Sr₅Pu₃O₁₂ in P6̄2m, No. 189 by r2SCAN meta-GGA => density of states at the Fermi level with spin-orbit coupling 0.38 per eV per atom
SrSnP in P4/nmm, holes by r2SCAN+SOC (remark: The undoped crystal's own electrons and holes change the coefficient by 10 μV/K or more up to 10²¹ per cm³ at 300 K, up to 10²¹ at 600 K and up to 10²¹ at 900 K, and the second set's often at heavier doping and lower temperature too. Those values, of which some even have their sign reversed, hang on the overlap, and on giving electrons and holes the same relaxation time. r2SCAN can close a real gap. HSE06 gives these bands no gap) => Seebeck coefficient α for a doping density of 1e+21/cm³ at 900 K -14 μV/K
Sn2S3Te in P1, neutral S vacancy (site 2 of 6), 24-atom cell, from the pure elements by r2SCAN+rVV10 (remark: doubtful: it includes the strain energy of another functional's geometry) => E_f 1.98 eV
NbMnRh₂ in P4/mmm, No. 123 by r2SCAN meta-GGA => bulk modulus B0 210 GPa
Ni₅Ga₆ in Immm, No. 71 by r2SCAN meta-GGA => bare conduction-electron plasma energy Ep 4.87 eV, lowest of the three principal unscreened plasma energies 4.14 eV, position of the lowest plasmon resonance 15.70 eV, localized surface plasmon resonance quality factor −ε1/ε2 at 633 nm 0.04, αs (opaque sample) 39 %, T_lum (film thickness 10 nm) 32 %
Hf3Zr3VBi2 in P-62m by r2SCAN meta-GGA => heat of formation -0.26 eV atom⁻¹
CaAuAs in P6₃/mmc, No. 194 by r2SCAN+SOC (remark: The undoped crystal's own electrons and holes change the coefficient by 10 μV/K or more up to 10²⁰ per cm³ at 300 K, up to 10²⁰ at 600 K and up to 10²⁰ at 900 K, and the second set's often at heavier doping and lower temperature too. Those values hang on the overlap, and on giving electrons and holes the same relaxation time. r2SCAN can close a real gap) => undoped thermopower at 300 K with ∇T along a 30 μV/K, undoped thermopower at 600 K with ∇T along a 17 μV/K, undoped thermopower at 900 K with ∇T along a 5 μV/K, intrinsic Seebeck coefficient along the c axis at 300 K 14 μV/K, intrinsic Seebeck coefficient along the c axis at 600 K 25 μV/K, intrinsic Seebeck coefficient along the c axis at 900 K 14 μV/K
AgAuSn₄Bi₆ in P1, No. 1 by N12 => electronic density of states near the Fermi level (within about 0.4 eV) 0.256 states/eV per atom
beta-dialuminium titanium pentaoxide, (010)-oriented surface, terminated by 2 O, with 2 Al beneath by r2SCAN meta-GGA => O surface-atom displacement along the outward normal, referenced to the slab center 0.02 Å
Zr₃Ta in Pmmn, No. 59 by r2SCAN meta-GGA => interband imaginary permittivity ε″ at 0.5 eV 106, interband imaginary permittivity ε″ at 0.75 eV 70, interband imaginary permittivity ε″ at 1 eV 52, interband imaginary permittivity ε″ at 1.25 eV 38, interband imaginary permittivity ε″ at 1.5 eV 29, interband imaginary permittivity ε″ at 2 eV 17
Ba₆TeSe₅ in C2/m, No. 12 by r2SCAN meta-GGA => r2SCAN gap without SOC 2.24 eV
CrN2 in P-6m2 by r2SCAN+SOC (remark: The undoped crystal's own electrons and holes change the coefficient by 10 μV/K or more up to 10¹⁸ per cm³ at 600 K and up to 10¹⁹ at 900 K, and the second set's often at heavier doping and lower temperature too. Those values hang on the gap, and on giving electrons and holes the same relaxation time. r2SCAN usually makes a gap too narrow. HSE06 gives these bands a gap of 0.47 eV) => undoped thermopower at 300 K with ∇T along a 112 μV/K, undoped thermopower at 600 K with ∇T along a 63 μV/K, undoped thermopower at 900 K with ∇T along a 64 μV/K, intrinsic Seebeck coefficient along the c axis at 300 K 581 μV/K, intrinsic Seebeck coefficient along the c axis at 600 K 358 μV/K, intrinsic Seebeck coefficient along the c axis at 900 K 258 μV/K
ScGaGe in Cmcm, No. 63 by r2SCAN meta-GGA => Sc 3d partial density of states at the Fermi level per eV per Sc atom 0.81, Ga 4s partial density of states at the Fermi level per eV per Ga atom 0.045, Ga 4p partial density of states at the Fermi level per eV per Ga atom 0.38, Ge 4s partial density of states at the Fermi level per eV per Ge atom 0.031, Ge 4p partial density of states at the Fermi level per eV per Ge atom 0.21
Y3Mg3PtCuAu in P-6 by r2SCAN meta-GGA => Mg–Cu nearest-neighbor distance 2.69 Å, Mg–Au nearest-neighbor distance 2.93 Å, Mg–Pt nearest-neighbor distance 2.94 Å, Y–Pt nearest-neighbor distance 2.96 Å
crystalline Pt₃W on an a-ZrO₂ substrate, interfacial oxygen 7 nm⁻² by r2SCAN with HSE06 band edges (remark: a learned potential made the glass; doubtful) => Schottky barrier to the valence band 2.196 eV
amorphous In₂O₃-SnO₂-WO₃-Ga₂O₃ (21.9 mol% SnO₂, 21.9 mol% WO₃ and 9.4 mol% Ga₂O₃, balance In₂O₃) by r2SCAN meta-GGA (remark: a learned potential made the glass) => DC dielectric constant 15.326